Simulation summary

delafossite LuAgO2 in R-3m by r²SCAN+rVV10 => cell volume V (hexagonal axes, 12 atoms) 184.9 Å³
Au4Cu3 intermetallic in Immm by SevenNet-l3i5 (machine-learned potential) => unit cell volume 217.1 Å³, number of formula units Z 2, volume per atom 15.50 Å³
Ti3VO8 in C222 by LDA => unit cell volume 260.2 Å³, number of atoms in the cell 24
indium metal in Cmcm by LDA => volume of the unit cell (4 atoms) 98.03 Å³